Computed values

Compound	Theory	Remark	Adhesion energy [meV Å⁻²]	vdW gap width [angstrom]	Interface dipole potential step [eV]
PtSeS/SnS vdW heterojunction	r2SCAN+rVV10	-	20.96	3.13	0.543
PtTeS/MoSe₂ vdW heterojunction	r2SCAN+rVV10	-	16.87	3.315	0.273
PtSTe on Mo0.25W0.75S2	r2SCAN+rVV10	-	16.1	3.66	-0.0960
SnSe₂/SnS₂ vdW heterojunction	r2SCAN+rVV10	-	12.2	3.47	-0.000397
MoSi2N4 on GaSe	r2SCAN+rVV10	-	15.9	3.44	-0.0995
MoSTe/HfSeS vdW heterojunction	r2SCAN+rVV10	unreliable, as it has next to no gap	15.91	3.63	-0.20
ZrSSe/HfS₂ vdW heterojunction	r2SCAN+rVV10	-	13.76	3.351	0.017
ZrSeS/HfSeS vdW heterojunction	r2SCAN+rVV10	-	13.5	3.30	0.0250
BiTeCl/GeBi₂Te₄ vdW heterojunction	r2SCAN+rVV10	unreliable, as it has next to no gap	10.9	3.44	0.0660
MoTe₂/PtS₂ vdW heterojunction	r2SCAN+rVV10	-	16.14	3.589	-0.195
TiNBr on PtTeS	r2SCAN+rVV10	-	12.2	3.37	-0.115
YOI on BiOBr	r2SCAN+rVV10	-	10.6	3.70	0.00174
SiH/antimonene vdW heterojunction	r2SCAN+rVV10	-	7.35	2.981	-0.058